Computed values

Pd2S3 (Pmmn, orthorhombic) was studied in HSE06, where its calculated least direct gap equals 1.19 eV. YPd2Si (Pnma, orthorhombic) was studied in r2SCAN, where its reflectance (450 nm) equals 45 %, its reflectance (550 nm) equals 53 %, its reflectance (633 nm) equals 54 % and its reflectance (650 nm) equals 54 %. MnRh2Ir5 (I4/mmm, tetragonal) was studied in r2SCAN, where its states at the Fermi level per eV per atom of its element (Mn 3d) equals 0.58, its states at the Fermi level per eV per atom of its element (Rh 4d) equals 1.05 and its states at the Fermi level per eV per atom of its element (Ir 5d) equals 0.94. Within HSE06 + SOC, AuSb2S2 (P21/m, monoclinic) is found to have a undoped conductivity over relaxation time (300 K) of 130 ×10¹⁸ per Ω m s, a undoped conductivity over relaxation time (600 K) of 130 ×10¹⁸ per Ω m s and a undoped conductivity over relaxation time (900 K) of 130 ×10¹⁸ per Ω m s. Hf2FePdSb2 (I-42d, tetragonal) was studied in r2SCAN, where its electron Frohlich coupling equals 0.385, its electron polaron binding equals 12 meV, its electron polaron mass equals 1.0 m_e and its mean longitudinal polar phonon equals 32 meV. C7H5N3OS (P21/c, monoclinic) was studied in r2SCAN+rVV10, where its formation energy equals 0.0 eV/atom. BaCeAuTeSe2 (Cmcm, orthorhombic) was studied in r2SCAN+rVV10, where its net magnetic moment equals 0.2 μB/atom. Within r2SCAN, TaMnFeAl (F-43m, cubic) is found to have a mean Bader basin volume (Ta) of 16.4 Å³, a mean Bader basin volume (Mn) of 14.7 Å³, a mean Bader basin volume (Fe) of 15.5 Å³ and a mean Bader basin volume (Al) of 10.7 Å³. Ni7As (Fm-3m, cubic) was studied in r2SCAN, where its magnetisation equals 0.52 T and its spin polarisation at Fermi level equals -49 %. Within PBEsol, MgTaRuCu (P4222) is found to have a density of states within about 0.4 eV of the Fermi level of 0.593 states/eV per atom and an energy relative to the F-43m order of -50.68 meV/atom. ordered YSb0.8As0.2 (I4/mmm, tetragonal) was studied in r2SCAN+rVV10, where its states at the Fermi level per eV per atom of its element (Y 4d) equals 0.13, its states at the Fermi level per eV per atom of its element (Sb 5s) equals 0.00, its states at the Fermi level per eV per atom of its element (Sb 5p) equals 0.082, its states at the Fermi level per eV per atom of its element (As 4s) equals 0.00 and its states at the Fermi level per eV per atom of its element (As 4p) equals 0.051. ordered La2Sn0.5Si0.5 (P21/m, monoclinic) was studied in r2SCAN, where its nearest neighbours (La–Si) equals 3.00 Å and its nearest neighbours (La–Sn) equals 3.32 Å. Sc2Cu2P3 (C2/m, monoclinic) was studied in r2SCAN, where its mean Bader charge (Sc) equals 1.65 e, its mean Bader charge (Cu) equals 0.19 e and its mean Bader charge (P) equals -1.23 e. MgXe2 (P4/nmm) was studied in r2SCAN+rVV10, where its permittivity at 633 nm (ε1) equals -0.42 and its permittivity at 633 nm (ε2) equals 0.48. Zr2GeSiSbTe (Pmm2, orthorhombic) was studied in r2SCAN, where its shear modulus equals 66 GPa and its Young's modulus equals 163 GPa. Within SevenNet-0 (machine-learned potential), BaAl2SnO6 (P4/mmm, tetragonal) is found to have an elastic constant C44 of 41.24 GPa and a Poisson's ratio (Hill average) of 0.419. A Zr monovacancy in KCuZrSe3 (Cmcm, orthorhombic) (under the most favorable growth conditions for the defect) was studied in r2SCAN with HSE06 band edges, where its formation energy with Fermi level at valence band top (charge 0) equals 1.60 eV, its formation energy with Fermi level at valence band top (charge -3) equals 2.58 eV and its formation energy with Fermi level at valence band top (charge -4) equals 2.67 eV. AgZn2Al (Pmmm, orthorhombic) was studied in r2SCAN, where its electrons per atom (filled shells, Ag 4d) equals 9.8, its band centre from the Fermi level (filled shells, Ag 4d) equals -5.87 eV, its electrons per atom (filled shells, Zn 3d) equals 10, its band centre from the Fermi level (filled shells, Zn 3d) equals -8.07 eV, its electrons per atom (filled shells, Al 3p) equals 3.0 and its band centre from the Fermi level (filled shells, Al 3p) equals -4.29 eV. Within MS-B86bl, the (010) surface plane of Ca3Zn2As4 (C2/m, monoclinic) (d_slab = 8.2 Å) is found to have a surface electron affinity of 3.4 eV. Within r2SCAN+rVV10, CuMgGaSe3 (Cm, monoclinic) is found to have a shear modulus of 23 GPa and a Young's modulus of 62 GPa. ordered Ge2.5Si0.5C (R3m, rhombohedral) was studied in SG4, where its density of states within about 0.2 eV of the Fermi level equals 0.143 states/eV per atom. Within r2SCAN+rVV10, glassy Ga7Te78Se15 (at.%) (remark: a learned potential made the glass) is found to have a harmonic heat capacity (100 K) of 0.176 J/(g K), a harmonic heat capacity (150 K) of 0.195 J/(g K), a harmonic heat capacity (200 K) of 0.203 J/(g K), a harmonic heat capacity (250 K) of 0.207 J/(g K), a harmonic heat capacity (300 K) of 0.209 J/(g K) and a harmonic heat capacity (400 K) of 0.211 J/(g K). Within r2SCAN, Pt13B2 (P-1, triclinic) is found to have a bulk modulus of 235 GPa. Within PBEsol, TiSi3C4 (P3m1) (+0.8% uniaxial strain along [0001]) is found to have a lowest optical phonon at the zone centre (negative if imaginary) of 105.0 cm⁻¹, a mean lattice thermal conductivity at 300 K of 127.5 W/(m K), a lattice thermal conductivity across the c axis at 300 K of 167.0 W/(m K), a lattice thermal conductivity along the c axis at 300 K of 48.38 W/(m K) and a mean lattice thermal conductivity at 300 K with a single isotope of each element of 143.7 W/(m K). Within Stillinger-Weber (force field), Hg2Cd4S3Se3 (P3m1) (+1.6% biaxial strain in the (0001) plane, other dimensions held) is found to have an energy relative to the unstrained cell of 5.802 meV/atom and a mean in-plane stress, positive in tension of 2.149 GPa. Within PBEsol, BaBiO3 (Pm-3m) is found to have a Poisson's ratio (Hill average) of 0.280, a longitudinal speed of sound in a polycrystal of 5.049 km/s, a transverse speed of sound in a polycrystal of 2.792 km/s and an elastic Debye temperature of 363.7 K. a film of Ni3Si on Si (111), with interfacial Sb was studied in r2SCAN with HSE06 band edges (remark: this method failed its lab check), where its electron barrier equals 0.38 eV and its hole barrier equals 0.74 eV. Within r2SCAN, ScIrSi3 (I4mm) (remark: metallic, and in good metals electrons carry most of the heat) is found to have a bulk over shear modulus of 2.93, a longitudinal sound speed of 5.53 km/s, a transverse sound speed of 2.68 km/s, a mean sound speed of 3.01 km/s, a Debye temperature of 355 K and a minimum lattice thermal conductivity of 0.95 W/(m K). K2Tl3GaBr6 (C2/m, monoclinic) was studied in r2SCAN+rVV10, where its formation energy equals -1.2 eV/atom. Within r2SCAN+rVV10, hexagonal BaTiSe3 is found to have a quadrupole coupling size (Ti) of 14.6 MHz, a highest NQR line (Ti) of 3.14 MHz, a field gradient Vzz (Se) of -6.29 ×10²¹ V/m² and a field gradient's asymmetry (Se) of 0.01. Electrons in AgAuP3 (C2/m) was studied in HSE06 + SOC, where its highest power factor over relaxation time (300 K) equals 6.4 ×10¹⁰ W/(m K² s), its highest power factor over relaxation time (600 K) equals 20 ×10¹⁰ W/(m K² s) and its highest power factor over relaxation time (900 K) equals 38 ×10¹⁰ W/(m K² s). Al on Si's site next to C on Si's site in β-Si3N4 (P63/m) was studied in PBE0 (remark: the host may rearrange around Al_Si–C_Si(+1)), where its transition level above valence band (+1/0) equals 0.51 eV.